Calculated properties

## Ru<sub>4</sub>Ba<sub>7</sub>O<sub>15</sub>Cl<sub>2</sub> in R-3m, No. 166
DFT-HSE06 results
calculated smallest valence-to-conduction band separation at the same k-point: 0.92 eV

## monoclinic YLiO<sub>2</sub> in P2<sub>1</sub>/c, No. 14
GW (G₀W₀@r2SCAN) results
calculated smallest valence-to-conduction band separation at the same k-point: 6.54 eV
Z<sub>VBM</sub>: 0.78
QP renormalization factor Z<sub>CBM</sub>: 0.85
calculated band gap with SOC: 6.53 eV
calculated E<sub>g</sub>^dir (with SOC): 6.53 eV

## GaZn<sub>2</sub>NaO<sub>4</sub> in I-42m, No. 121
DFT-r2SCAN results
calculated smallest valence-to-conduction band separation at the same k-point: 2.12 eV

## MnTl<sub>2</sub>Cl<sub>4</sub> in I4/mmm, No. 139
DFT-HSE06 results
calculated smallest valence-to-conduction band separation at the same k-point: 4.47 eV

## Rb2Pa2NpSe6 in C2/m
r2SCAN+rVV10 results
calculated smallest valence-to-conduction band separation at the same k-point: 0.18 eV

## MnP<sub>3</sub>O<sub>9</sub> in P-1, No. 2
DFT-HSE06 results
calculated smallest valence-to-conduction band separation at the same k-point: 3.51 eV

## γ-AlBaF<sub>5</sub> in P2<sub>1</sub>, No. 4
DFT-HSE06 results
calculated smallest valence-to-conduction band separation at the same k-point: 9.94 eV

## GdCl4 in C2/m
DFT-HSE06 results
calculated smallest valence-to-conduction band separation at the same k-point: 4.70 eV